Computed values

With r²SCAN, we obtain for ScAl2BC [P63/mmc] a unit cell volume (10 atoms) of 135.2 Å³.
Calculations on V3GaC2 [P63/mmc] with GGA-PBEsol yield a unit cell volume (12 atoms) of 127.4 Å³ and a volume per atom of 10.62 Å³.
Calculations on cubic perovskite SrNbO3 [Pm-3m] with GGA-PBEsol yield a volume of the unit cell (Z = 1) of 64.74 Å³ and a volume per atom of 12.95 Å³.
Calculations on Cd4PbTe5 [R-3m] with r²SCAN yield a conventional cell volume (hexagonal axes, Z = 3) of 879.7 Å³.
Calculations on Sr3NiRuO6 [R-3c] with PBE+U yield a unit cell volume (hexagonal axes) of 910.8 Å³, a number of formula units Z of 6 and a volume per atom of 13.80 Å³.
Calculations on Sc3BPb [Pm-3m] with PET-OMAD-S (machine-learned potential) yield a unit-cell volume of 99.15 Å³, a number of formula units Z of 1 and a volume per atom of 19.83 Å³.
With rev-vdW-DF2, we obtain for PaN [Fm-3m] a unit cell volume of 120.4 Å³ and a number of atoms in the cell of 8.
Calculations on beta-NiAs2 with PET-OMat-S (machine-learned potential) yield a unit cell volume of 99.40 Å³ and a number of formula units Z of 2.
With GGA-PBEsol, we obtain for BaFe2Si2 [I4/mmm] a cell volume of 182.8 Å³, a number of formula units Z of 2 and a volume per atom of 18.28 Å³.
Calculations on PtGe4 [P4/nbm] with r²SCAN yield a cell volume (10 atoms) of 179.0 Å³ and a volume per atom of 17.90 Å³.
With LDA, we obtain for CaMg2N2 [P-3m1] a cell volume V of 62.96 Å³ and a number of formula units Z of 1.
With GGA-PBEsol, we obtain for NbMo2C2 [R-3m] a cell volume (hexagonal axes, 15 atoms) of 176.5 Å³ and a volume per atom of 11.77 Å³.
Calculations on GdBN2 [R-3m] with GGA-PBE yield a volume of the conventional unit cell (hexagonal axes, 12 atoms) of 178.8 Å³ and a volume per atom of 14.90 Å³.
Calculations on C2H6Zn [P21/c] with r2SCAN+D3(BJ) yield a cell volume of 333.4 Å³ and a number of atoms in the cell of 36.
With r²SCAN, we obtain for BaAgPO4 [I-4] a unit cell volume of 264.1 Å³, a number of formula units Z of 2 and a volume per atom of 18.86 Å³.
With GGA-PBEsol, we obtain for LaYAgCu [F-43m] a volume of the unit cell of 373.9 Å³, a number of atoms in the cell of 16 and a volume per atom of 23.37 Å³.
With GGA-PBEsol, we obtain for Ta2Nb2V7Ge [P-3m1] a unit cell volume (12 atoms) of 175.7 Å³.
With AM05, we obtain for LiRuGa2 [Fm-3m] a cell volume (16 atoms) of 213.2 Å³.
Calculations on Rb2CdNpO6 [Fm-3m] with r²SCAN yield a volume of the conventional unit cell (40 atoms) of 625.2 Å³.
With r2SCAN+rVV10, we obtain for Nd10Bi5O11 [I4/m] a unit cell volume of 1142 Å³ and a number of formula units Z of 2.
Calculations on Y3Ir [Pnma] with PET-OMAD-S (machine-learned potential) yield a volume of the conventional unit cell of 414.9 Å³ and a number of formula units Z of 4.
With r²SCAN, we obtain for R-phase NiTi [P-3] a unit cell volume of 240.0 Å³ and a number of formula units Z of 9.
With rev-vdW-DF2, we obtain for Po3Te2 [R-3m] a cell volume (hexagonal axes, Z = 3) of 525.5 Å³ and a volume per atom of 35.03 Å³.
Calculations on ScRuGe [P-62m] with r²SCAN yield a unit cell volume of 145.0 Å³ and a number of formula units Z of 3.